Computed values

According to PBEsol+DMFT, Sn3Pd2 (P63/mmc) has an electronic specific-heat coefficient γ of 3.925 mJ/(mol K²).
At the PBEsol+DMFT level, Ga2Ni3Ba (P6/mmm) shows an electronic specific-heat coefficient γ of 5.940 mJ/(mol K²).
According to r2SCAN, LaTeF (P-6m2) has an entropy at 298.15 K of 108.75 J/(mol K).
According to r2SCAN, CuPt8La3 (R3m) has an energy above the convex hull of 37 meV atom⁻¹, an atomisation energy per atom of 6.06 eV atom⁻¹, a total density of states (TDOS) at EF of 0.56 per eV per atom, a Sommerfeld constant without mass enhancement of 15.7 mJ/(mol K²), a crystal density of 14.69 g/cm³ and a ΔHf (incl. SOC) of -0.936 eV atom⁻¹.
According to r2SCAN+rVV10, CrP2S7 (C2) has a heat capacity at 50 K and constant volume of 55 J/(mol K), a heat capacity at 100 K and constant volume of 115 J/(mol K), a heat capacity at 200 K and constant volume of 182 J/(mol K), a heat capacity at 298 K and constant volume of 212 J/(mol K), a heat capacity at 600 K and constant volume of 239 J/(mol K) and a heat capacity at 1000 K and constant volume of 245 J/(mol K).
According to r2SCAN+rVV10, SnInAgSe4 (Imma) has a vibrational entropy S_vib at T = 50 K of 45.5 J/(mol K), a vibrational entropy S_vib at T = 100 K of 116.2 J/(mol K), a vibrational entropy S_vib at T = 200 K of 218.4 J/(mol K), a vibrational entropy S_vib at T = 298 K of 284.2 J/(mol K), a vibrational entropy S_vib at T = 600 K of 403.9 J/(mol K) and a vibrational entropy S_vib at T = 1000 K of 492.8 J/(mol K).
At the r2SCAN, harmonic level, AlAcO3 (Pm-3m) shows a vibrational entropy S_vib at 298 K (r2SCAN) of 94.0 J/(mol K), a highest optical phonon frequency at the Gamma point calculated with r2SCAN without LO/TO splitting of 591 cm^-1, a largest imaginary phonon frequency (r2SCAN, given as negative, 0 if none) of 0 cm^-1, a lowest ω_opt(Γ) (r2SCAN, negative if imaginary) of 179.3 cm^-1, a mean phonon wavenumber at the r²SCAN level of 359 cm^-1 and a r2SCAN-calculated energy of zero-point motion of 66.7 meV atom⁻¹.
At the PBEsol+DMFT level, Pd2BaSi (P63/mmc) (lattice parameters set to BaCu2Si values) shows an electronic specific-heat coefficient γ of 5.716 mJ/(mol K²).
At the PBEsol+DMFT level, the (001) surface of Mn2Fe (C2/m) (11.2 Å film) shows an electronic specific-heat coefficient γ of 17.163 mJ/(mol K²).
According to r2SCAN, stannite CdCu2GeTe4 has a lowest ω_opt(Γ) (< 0 if imaginary) of 43.61 cm^-1, an average linear CTE at 300 K of 9.447 ppm/°C, a heat-capacity-weighted average of the mode Grüneisen parameters at 300 K of 1.036, a Cp(300 K) of 194.64 J/(mol K) and an entropy at 298.15 K of 339.76 J/(mol K).
At the r2SCAN+rVV10, harmonic, at constant volume level, ZnTeO4 (P21/c) (element: Te) shows a constant-volume heat capacity at 298 K (r2SCAN, harmonic approximation) of 111.0 J/(mol K).
At the r2SCAN level, Si clathrate IV shows a vibrational entropy S_vib at T = 50 K of 0.8 J/(mol K), a vibrational entropy S_vib at T = 100 K of 4.0 J/(mol K), a vibrational entropy S_vib at T = 200 K of 12.1 J/(mol K), a vibrational entropy S_vib at T = 298 K of 19.3 J/(mol K), a vibrational entropy S_vib at T = 600 K of 34.8 J/(mol K) and a vibrational entropy S_vib at T = 1000 K of 47.0 J/(mol K). In experiments on Si (diamond, Fd-3m), the standard entropy is 19 J/(mol K) (298 K).
According to PBEsol+DMFT, V2Fe3Al (P4/mmm) has an electronic specific-heat coefficient γ of 34.740 mJ/(mol K²).
At the r2SCAN level, RuSbTe (Pmn21) shows an energy above the convex hull of 94 meV atom⁻¹, an atomisation energy per atom of 3.99 eV atom⁻¹, a total density of states (TDOS) at EF of 0.47 per eV per atom, a Sommerfeld constant without mass enhancement of 3.33 mJ/(mol K²), a crystal density of 8.58 g/cm³ and a ΔHf (incl. SOC) of -0.279 eV atom⁻¹. As measured, RuSbTe (arsenopyrite type, P21/c) has a density of 8.87 g/cm³ (298 K, X-ray density).
At the r2SCAN level, GaCrV4 (C2/m) shows an energy above the convex hull of 115 meV atom⁻¹, an atomisation energy per atom of 4.24 eV atom⁻¹, a total density of states (TDOS) at EF of 0.71 per eV per atom, a Sommerfeld constant without mass enhancement of 10.02 mJ/(mol K²) and a crystal density of 6.68 g/cm³.
According to PBEsol+DMFT, Mg2NbO3 (C2/m) (on the lattice of Mg2VO3) has an electronic specific-heat coefficient γ of 2.892 mJ/(mol K²).